Computed values

| compound | space group | functional | result |
|---|---|---|---|
| AgMoO2F4 | P-1, triclinic | r²SCAN | unit-cell volume (16 atoms) 233.8 Å³; volume per atom 14.61 Å³ |
| Cs2CaI2Cl2 | I4/mmm, tetragonal | vdW-DF3-opt2 | unit-cell volume (Z = 2) 626.4 Å³ |
| Mn5PtGa2O12 | C2/m | GGA-PBEsol | unit-cell volume 386.4 Å³; number of formula units Z 2 |
| SrLuAl4Ge4 | P2/m, monoclinic | SevenNet-0 (machine-learned potential) | unit-cell volume 219.7 Å³; number of atoms in the cell 10 |
| AlGaSSe2 | R3m, rhombohedral | rVV10 | unit-cell volume (hexagonal axes) 342.2 Å³; number of formula units Z 3 |
| BaPbHf2O6 | I4mm | r²SCAN | unit-cell volume (20 atoms) 289.3 Å³ |
| β-PbO2 | P42/mnm | SCAN | unit-cell volume (6 atoms) 85.72 Å³; volume per atom 14.29 Å³ |
| NaLiSO | P3m1 | GGA-PBE | unit-cell volume (Z = 2) 137.0 Å³ |
| Ti5PtSb3 | P6_3/mcm, hexagonal | r²SCAN | unit-cell volume (Z = 2) 325.8 Å³ |
| Ta2OsIr2NiZn2 | C222, orthorhombic | MACE-MPA-0 (machine-learned potential) | unit-cell volume (Z = 6) 706.4 Å³ |
| MnP-type nickel monosilicide | Pnma, orthorhombic | MACE-MPA-0 (machine-learned potential) | unit-cell volume 96.62 Å³; number of formula units Z 4 |
| hcp krypton | - | HSE06+D3 | unit-cell volume 115.1 Å³; number of atoms in the cell 2 |